First-principles data

With r²SCAN, we obtain for C15 ScNi2 an elastic stiffness C11 of 221 GPa, an elastic stiffness C12 of 123 GPa and an elastic stiffness C44 of 83.3 GPa. With r²SCAN, we obtain for MnCuZn6 in P4/mmm (+2% biaxial strain in the (001) plane, other dimensions held) a frequency of the lowest Γ-point optical mode (negative values denote imaginary frequencies) of 73.04 cm-1. With r²SCAN, we obtain for ScRhPdBi in F-43m a position of the reflectivity dip of 620 nm and a dip reflectivity R_dip of 42 %. With PBEsol, we obtain for BaAgAl3 in I4mm a formation energy from the elements of -0.27 eV/atom. With mBEEF, we obtain for CdAlInS4 in I-4 a calculated band gap Eg of 2.39 eV. Measurements on CdAlInS4 (hexagonal) find a band gap of 3.2 eV. Calculations on Pt at the Al position (Pt_Al) in wurtzite aluminum nitride with r²SCAN with HSE06 band edges yield a (2+/3+) charge transition level above the VBM of 0.17 eV, a (2+/3+) charge transition level below the CBM of 5.43 eV, a (+/2+) charge transition level above the VBM of 0.87 eV, a (+/2+) charge transition level below the CBM of 4.73 eV, a (0/+) charge transition level above the VBM of 1.83 eV and a (0/+) charge transition level below the CBM of 3.77 eV. With HSE06, we obtain for LaY3O8 in Cm a calculated band gap Eg of 4.48 eV. Calculations on LiAg11V12F72 in C2/m with r²SCAN yield a magnetization M of 0.00 μB/atom. With r²SCAN with hybrid band edges, we obtain for amorphous Ca0.6Si0.4O1.4 on Si (remark: a learned potential made the glass; this method failed its lab check) a CBM of Ca0.6Si0.4O1.4 relative to Si of 1.886 eV and a VBM of Si relative to Ca0.6Si0.4O1.4 of 3.772 eV. Calculations on AuCuAl in P3m1 (same cell size and shape as AuCuZn) with HSE06 yield an electronic density of states near the Fermi level (within about 0.2 eV) of 0.206 states/eV per atom and an average band velocity magnitude at EF of 11.94 10⁵ m/s. With r²SCAN+SOC, we obtain for MgTiCo4 in F-43m an orbital moment per Ti atom (M ∥ a) of -0.024 μ_B and an orbital moment per Co atom (M ∥ a) of 0.074 μ_B. Calculations on p-type conduction in Bi2SeS2 in Immm with r²SCAN+SOC (remark: The undoped crystal's own electrons and holes change the coefficient by 10 μV/K or more up to 10¹⁹ per cm³ at 600 K and up to 10²⁰ at 900 K, and the second set's often at heavier doping and lower temperature too. Those values, of which some even have their sign reversed, hang on the gap, and on giving electrons and holes the same relaxation time. r2SCAN usually makes a gap too narrow. HSE06 gives these bands a gap of 0.41 eV) yield a peak thermoelectric power factor per relaxation time at 300 K for a thermopower magnitude of 100 μV/K or more of 13 ×10¹⁰ W/(m K² s).